First-principles data

r2SCAN run on Pd2GaAl2 in P-3m1 finished: interband imaginary permittivity ε″ at 3 eV = 9.7, interband imaginary permittivity ε″ at 5 eV = 6.3
r2SCAN+SOC run on LiPbP3O9 in P-1 finished: valence-band spin splitting = 0.00 meV, α (VB spin splitting) = 0.00 eV Å, conduction-band spin splitting = 0.00 meV, coefficient α of the linear-in-k spin splitting in the conduction band = 0.00 eV Å
r2SCAN+rVV10 run on Ca2Co3As4 in P-4m2 finished: volume = 17.3 Å³/atom
r2SCAN+SOC run on HfMo2O8 in P-3m1, electrons finished: absolute Seebeck coefficient S(T = 900 K) at doping level N = 1e+18 cm⁻³ = -724 μV K⁻¹, absolute Seebeck coefficient S(T = 900 K) at doping level N = 1e+19 cm⁻³ = -526 μV K⁻¹, absolute Seebeck coefficient S(T = 900 K) at doping level N = 1e+20 cm⁻³ = -330 μV K⁻¹, absolute Seebeck coefficient S(T = 900 K) at doping level N = 1e+21 cm⁻³ = -152 μV K⁻¹